First-principles data

tetragonal CoFe2Cr [P4/mmm, #123] | r2SCAN meta-GGA | resistivity times mean free path along worst axis: 21.4 ×10⁻¹⁶ Ω m² | spin polarisation of current: -49 %
monoclinic PdIr3Si4 [Pm, #6] | r2SCAN meta-GGA | resistivity times mean free path along worst axis: 71.8 ×10⁻¹⁶ Ω m²
CuMnFeTe3 [P21/m] | r²SCAN+rVV10 | resistivity times mean free path along worst axis: 137 ×10⁻¹⁶ Ω m² | spin polarisation of current: 17 %
Sc3ZrRh4 [R-3m] | r2SCAN meta-GGA | resistivity times mean free path along worst axis: 11.2 ×10⁻¹⁶ Ω m²
BaCo2Si2 [I4/mmm] | r2SCAN meta-GGA | resistivity times mean free path along worst axis: 30.4 ×10⁻¹⁶ Ω m²
trigonal Zn6PdBa2 [P-3m1, #164] | r2SCAN meta-GGA | resistivity times mean free path along worst axis: 16.8 ×10⁻¹⁶ Ω m²
tetragonal Sn3AgNi4La2 [P-4m2, #115] | r2SCAN meta-GGA | resistivity times mean free path along worst axis: 25.5 ×10⁻¹⁶ Ω m²
tetragonal Ru2ScGe [P4/mmm, #123] | r2SCAN meta-GGA | resistivity times mean free path along worst axis: 12.3 ×10⁻¹⁶ Ω m²
rhombohedral Sc8CSe3S3 [R-3m, #166] | r2SCAN meta-GGA | resistivity times mean free path along worst axis: 42.9 ×10⁻¹⁶ Ω m²
monoclinic AlAu3Cu [C2/m, #12] | r2SCAN meta-GGA | resistivity times mean free path along worst axis: 11.7 ×10⁻¹⁶ Ω m²
Y3PSe2 [Immm] | r2SCAN meta-GGA | resistivity times mean free path along worst axis: 26.5 ×10⁻¹⁶ Ω m²
orthorhombic FeMn2B2 [Cmmm, #65] | r2SCAN meta-GGA | resistivity times mean free path along worst axis: 13.4 ×10⁻¹⁶ Ω m² | spin polarisation of current: 20 %